Computed values

Bi<sub>2</sub>AuRuO<sub>6</sub> (R3) was studied in HSE06 (remark: another spin order may be lower), where its magnetic moment per formula unit equals 3.0 μB.
BiK<sub>3</sub>Se<sub>3</sub> (P2<sub>1</sub>3) was studied in r2SCAN+rVV10, where its magnetic moment per formula unit equals 0.00 μB.
ThY<sub>3</sub>C<sub>4</sub>Cl<sub>4</sub> (Cm) was studied in r2SCAN+rVV10, where its magnetic moment per formula unit equals 0.00 μB.
Within BLYP, Al<sub>6</sub>Cu<sub>3</sub>Ni<sub>2</sub>Co (Pm) is found to have a magnetic moment per formula unit of 0.24 μB.
BeIrZr (Pnma) was studied in r²SCAN, where its magnetic moment per formula unit equals 0.00 μB.
BiTl (Pm-3m) was studied in r²SCAN, where its magnetic moment per formula unit equals 0.00 μB.
Within r²SCAN, Ag<sub>2</sub>ZnC<sub>2</sub>O<sub>6</sub> (R-3) is found to have a magnetic moment per formula unit of 0.00 μB.
CoIr<sub>2</sub> (C2/m) was studied in HSE06 (remark: other calculations of this phase find no net moment), where its magnetic moment per formula unit equals 2.83 μB.
Cr2ZrO8 (P-3m1) was studied in r2SCAN+U, where its magnetic moment per formula unit equals 0.00 μB.
ScKTe<sub>2</sub> (R-3m) was studied in HSE06, where its magnetic moment per formula unit equals 0.00 μB.
CsAlF4 (P4/mmm) was studied in r²SCAN, where its magnetic moment per formula unit equals 0.00 μB.
natalyite (VNaSi<sub>2</sub>O<sub>6</sub>) was studied in r²SCAN (remark: in its own antiferromagnetic order), where its magnetic moment per formula unit equals 0.00 μB.
Within r2SCAN+U, monoclinic V<sub>2</sub>CoO<sub>6</sub> is found to have a magnetic moment per formula unit of 0.00 μB.
FePd2O6 (P-31m) was studied in LDA+U (remark: other calculations of this phase find no net moment), where its magnetic moment per formula unit equals 2.00 μB.
MoSrF<sub>6</sub> (I4/m) was studied in optB88-vdW (remark: other calculations of this phase find no net moment), where its magnetic moment per formula unit equals 2.0 μB.
ilmenite TiNiO<sub>3</sub> (R-3) was studied in HLE17 (remark: other calculations of this phase find no net moment), where its magnetic moment per formula unit equals 2.0 μB.
Within r²SCAN, Au<sub>3</sub>Zr<sub>6</sub>C<sub>4</sub> (R-3m) is found to have a magnetic moment per formula unit of 0.00 μB.
InSc<sub>3</sub>Bi<sub>4</sub>O<sub>16</sub> (P2) was studied in r²SCAN, where its magnetic moment per formula unit equals 0.00 μB.
Within LDA, Y6MnAs2 (P-62m) is found to have a magnetic moment per formula unit of 0.23 μB.
Within r²SCAN, OsZr<sub>3</sub>O (Cmcm) is found to have a magnetic moment per formula unit of 0.00 μB.
Within r²SCAN, Sc<sub>4</sub>Si<sub>3</sub> (I-43d) is found to have a magnetic moment per formula unit of 0.00 μB.
Within r2SCAN+rVV10, In<sub>3</sub>BiTe<sub>4</sub> (I4/mmm) is found to have a magnetic moment per formula unit of 0.00 μB.
Within r²SCAN, Th<sub>3</sub>La<sub>5</sub>Ge<sub>6</sub> (Amm2) is found to have a magnetic moment per formula unit of 0.00 μB.
Within r²SCAN, GaBaSi<sub>5</sub>O<sub>2</sub>N<sub>7</sub> (P1) is found to have a magnetic moment per formula unit of 0.00 μB.